First-principles data

- SiN0.429 glass (2.268 g/cm3): r2SCAN+rVV10 (remark: a learned potential made the glass) Young modulus 120.085 GPa, average number of nearest neighbors per atom 3.623, mean nearest-neighbour bond distance 2.085 Å, per-atom formation energy -0.329 eV atom⁻¹, calculated pressure -4.832 GPa
- C:H glass (50 at.% H, 1.538 g/cm3): r2SCAN+rVV10 (remark: a learned potential made the glass) Young modulus 57.616 GPa, average number of nearest neighbors per atom 3.395, mean nearest-neighbour bond distance 1.477 Å, per-atom formation energy 0.067 eV atom⁻¹, calculated pressure 4.127 GPa
- Si0.132C0.868:H glass (32 at.% H, 2.151 g/cm3): r2SCAN+rVV10 (remark: a learned potential made the glass) Young modulus 170.078 GPa, average number of nearest neighbors per atom 3.516, mean nearest-neighbour bond distance 1.618 Å, per-atom formation energy 0.247 eV atom⁻¹, calculated pressure 6.302 GPa
- B3N2 glass (2.316 g/cm3): r2SCAN+rVV10 (remark: a learned potential made the glass) Young modulus 243.619 GPa, average number of nearest neighbors per atom 3.570, mean nearest-neighbour bond distance 1.566 Å, per-atom formation energy -0.659 eV atom⁻¹
- amorphous Si74C20N6 at 2.515 g/cm³: r2SCAN+rVV10 (remark: a learned potential made the glass) Young modulus 158.355 GPa, mean nearest-neighbour bond distance 2.131 Å, per-atom formation energy 0.129 eV atom⁻¹, calculated pressure -2.778 GPa